Calculated properties

According to r²SCAN+rVV10, Na3Sr3Sb2As [P-62m] has an energy separation ΔE to the next valence band of 0.17 eV.
According to GW (G₀W₀@r²SCAN), BaAg2MgV2O8 [P-3] has a calculated band gap Eg of 4.56 eV.
According to PBEsol+DMFT, layered perovskite distrontium ruthenate [I4/mmm] has a highest long-lived on-site d-electron moment in the paramagnetic (PM) phase of 0.838 μ_B, a largest equal-time local magnetic moment of any d shell of 1.732 μ_B and a quasiparticle mass enhancement of 1.915.
At the r2SCAN level, NbMnGe [P-62m] shows a bulk modulus of 153 GPa.
At the HSE06 + SOC level, electron carriers in La2Ti2SiO9 [C2/m] shows a peak τ-scaled power factor σS²/τ at 300 K of 13 ×10¹⁰ W/(m K² s), a peak τ-scaled power factor σS²/τ at 600 K of 17 ×10¹⁰ W/(m K² s) and a peak τ-scaled power factor σS²/τ at 900 K of 19 ×10¹⁰ W/(m K² s).
According to r²SCAN+U, YCo2CmO6 [Pmc21] (remark: One compound that might be among its lowest competing phases, Co3Cm4O10 (structure by analogy, space group P2_1/c, with 68 atoms in its primitive cell), went uncalculated, so the energy above the hull may be too low) has an E_above_hull of 28 meV per atom.
At the r2SCAN level, SrSiO3 [Pm-3m] shows a ratio of bulk to shear moduli (K/G) of 1.40, a longitudinal speed of sound of 8.98 km s⁻¹, a speed of sound (transverse waves) of 5.43 km s⁻¹, a vm of 6.00 km s⁻¹, a characteristic Debye temperature Θ of 835 K and a minimal lattice thermal conductivity (k_min) of 2.4 W/(m K).
According to r²SCAN+rVV10, CuGeSiP3 [Cc] has a V/N of 18.3 Å3/atom.
At the r2SCAN level, Sr3Al2WO9 [P-3m1] shows a Fröhlich polaron constant α of conduction electrons of 3.06, a polaron binding energy for electrons of 245 meV, a hole Fröhlich coupling constant of 3.26 and a hole polaron binding energy of 262 meV.
According to PBEsol, BeZn3S4 [I-42m] has a bulk modulus of 83 GPa.
According to r²SCAN+rVV10, Rb3Cu5Se5 [C2221] has a rigidity modulus of 13 GPa and a modulus of elasticity of 34 GPa.
At the r2SCAN level, a chemically disordered alloy of Cr0.062Zr0.938O2 [P2_1/c] shows a mixing energy per atom (ΔE_mix) of 15.4 meV per atom, a ΔH_mix/[x(1 − x)] of 0.790 eV per shared site, a net spin magnetic moment per atom of 0.04 μB per atom, a calculated density of 5.71 g/cm³ and a (V − V_Vegard)/V_Vegard of 0.9 %.
At the r2SCAN level, SrPdGa4 [Pmma] shows a hyperbolic spectral bandwidth Δ(ħω) of 0.00 eV and an average interband contribution to Im(ε) in the 800–2500 nm range of 36.
At the r2SCAN level, Sr2Pd6In [C2/m] shows a mean Bader basin volume V_Bader of Sr of 18.0 Å^3, a mean Bader basin volume V_Bader of Pd of 21.1 Å^3 and a mean Bader basin volume V_Bader of In of 19.3 Å^3.
According to r2SCAN, CrRh2Ir [Ama2] has a DOS at EF with SOC of 0.94 per eV per atom and a SOC-corrected cohesive energy of 5.26 eV per atom.
According to r2SCAN, BaCa2GaO4F [I4/mcm] has a V/N of 13.7 Å3/atom.
At the r2SCAN level, Pt2NiGe [Fmmm] shows an average on-site force constant of Pt of 163 N/m, an average on-site force constant of Ni of 115 N/m and an average on-site force constant of Ge of 126 N/m.
According to r²SCAN+rVV10, Cu2CdSiTe2Se2 [Fmm2] has a centroid of the occupied Te 5s PDOS (E_VBM = 0) of -11.77 eV, a Te 5p orbital occupancy per atom of 4.6, a centroid of the occupied Te 5p PDOS (E_VBM = 0) of -3.27 eV, a Se 4p orbital occupancy per atom of 4.8 and a centroid of the occupied Se 4p PDOS (E_VBM = 0) of -3.88 eV.
According to r²SCAN+rVV10 shifted to the HSE06 gap, C14H15N3OS [P21] has a nb(589 nm) of 1.66, a n(589 nm) at 18° from the a axis of 1.91 and a n at 589 nm along the indicatrix axis 30° from the crystallographic c axis of 2.02.
According to r2SCAN, ZrSnSi2O7 [C2] has a B of 117 GPa.
At the r2SCAN level, Mg2Cd2HgTe5 [R3m] (at 4.5 GPa) (remark: without LO-TO splitting) shows an ω_max(Γ) of 302 1/cm.
According to r2SCAN, FeAl2B2 [P4/mbm] has an axial strain εa (%) at a volume strain of 1% of 0.29 and a percent change in lattice parameter c per 1% change in volume of 0.41.
According to r2SCAN, Ba2Mn2OSe2F2 [I4/mmm] has a V/N of 19.9 Å3/atom.
According to r2SCAN, Ag2Au2Sb [P4/mbm] has a heat of formation of 0.03 eV per atom.
According to r²SCAN+rVV10 shifted to the HSE06 gap, CsLiPbCl6 [P312] has a long-wavelength index of refraction of 1.76, an ion-clamped dielectric constant of 3.11, a refractive index at 589 nm of 1.84, a long-wavelength birefringence of 0.029, a birefringence at 589 nm of 0.056 and an Abbe value of 10.
According to r²SCAN+rVV10 shifted to the HSE06 gap, BaSb2S4 [Cmcm] has a calculated onset energy in excess of the band gap Eg of 0.18 eV, a direct-transition absorption onset at α = 10 × 10⁴ cm⁻¹ of 1.67 eV, a linear absorption coefficient (direct transitions, 589 nm) of 28 per μm and an ideal solar cell efficiency η (thickness L = 0.5 μm, direct absorption) of 18.4 %.
At the r²SCAN+rVV10 level, K2Zr(C2O4)3·2H2O [C2/c] shows a Zr NQCC (absolute value) of 17.0 MHz and a highest Zr NQR frequency of 4.88 MHz.
According to r²SCAN+rVV10, BaMnSe3 [C2/c] has a single-crystal elastic constant C46 of 2.2 GPa.
At the r2SCAN level, Cu2In2Sn [C2/c] shows a Cu 3d orbital occupancy per atom of 9.7, a mean energy of the filled copper 3d states measured from the Fermi level of -3.46 eV, an In 5s orbital occupancy per atom of 1.3, a mean energy of the filled indium 5s states measured from the Fermi level of -5.33 eV, an In 5p orbital occupancy per atom of 2.1 and a mean energy of the filled indium 5p states measured from the Fermi level of -3.43 eV.
At the r2SCAN level, Ba9SrCa2 [P4/mmm] shows an E_above_hull of 19 meV per atom, a cohesive energy per atom of 2.02 eV per atom and a calculated density of 3.12 g/cm³.
At the HSE06 + SOC level, hole-type charge carriers in ordered Hf0.5Ti0.5O2 [P2/c] shows a Seebeck coefficient α for a doping density of 1e+18/cm³ at 300 K of 659 μV/K, a Seebeck coefficient α for a doping density of 1e+19/cm³ at 300 K of 461 μV/K, a Seebeck coefficient α for a doping density of 1e+20/cm³ at 300 K of 271 μV/K and a Seebeck coefficient α for a doping density of 1e+21/cm³ at 300 K of 118 μV/K.
At the PBEsol level, Ba2ZnTe2F2 [P-4m2] shows a lowest ω_opt(Γ) (< 0 if imaginary) of 60.19 1/cm, an ε∞ (isotropic average) of 5.864 and a long-wavelength refractive index n∞ averaged over polarisation directions of 2.422.